## Sr₂PtO₄ (space group Cmmm)
r²SCAN+D3(BJ)-ATM results
cell volume V: 233.6 Å³
number of formula units Z: 2

## FeV2O4 (space group I41/amd)
r2SCAN results
cell volume V (Z = 4): 294.3 Å³
volume per atom: 10.51 Å³